crystal, space group, method, remark, relative energy E_rel (reference: R-3 ordering) [meV/atom]
ZnIrBr₆, "P-3, trigonal", PBEsol, "doubtful: the cells may differ in a second way, such as a distortion that only some of them made, so their differences needn't come from the stated change", -14.55